## strontium yttrium iron oxide (Sr2YFe3O8) in P4/mmm
r²SCAN+U results
unit cell volume (14 atoms): 174.9 Å³
volume per atom: 12.49 Å³

## nickel rhodium oxide (Ni6RhO8) in Fm-3m
r2SCAN results
unit cell volume (60 atoms): 579.6 Å³

## Si3GeO8 in C2
rigid-ion Morse (force field) results
volume of the conventional unit cell: 347.6 Å³
number of formula units Z: 2

## Co2La2O3Se2 in I4/mmm
r2SCAN results
unit cell volume (Z = 2): 305.5 Å³

## lanthanum ytterbium tin oxide (La2YbSnO6) in R-3
r2SCAN results
cell volume (hexagonal axes, 30 atoms): 436.5 Å³

## Cd3SSeTe in Cm
PBE results
cell volume: 733.0 Å³
number of atoms in the cell: 24

## V-Au compound VAu3 in P4/nmm
PBEsol results
cell volume V: 128.8 Å³
number of atoms in the cell: 8
volume per atom: 16.10 Å³

## Pb3SSe2 in P-3m1
MACE-MPA-0 (machine-learned potential) results
unit cell volume: 175.4 Å³
number of formula units Z: 1

## SrFeO3 (strontium ferrate(IV)) in R-3m
r²SCAN+U results
volume of the unit cell (hexagonal axes): 721.2 Å³
number of formula units Z: 12

## Hf2NbC2N in I4mm
PET-OMAD-S (machine-learned potential) results
unit cell volume (12 atoms): 138.6 Å³

## Fr2LiTmAt6 in Fm-3m
r²SCAN+rVV10 results
unit-cell volume (40 atoms): 1799 Å³
volume per atom: 44.97 Å³

## Na3YF6 in R3
r2SCAN results
unit cell volume (hexagonal axes): 431.4 Å³
number of formula units Z: 3